formula; symmetry; case; theory; remark; result
Pb2Sn6Se7S; #8; (010) biaxial strain, ε = +1%; r2SCAN+rVV10; -; V/N 27 A^3/atom
LaMg3(110) [Fm-3m]/ZrO2(100) [P4_2/nmc]; -; -; r2SCAN+rVV10 with HSE06 band edges; this method failed a lab check: a barrier's change between two metals on one substrate; "n-type barrier height 1.03 eV; p-type barrier height 4.66 eV"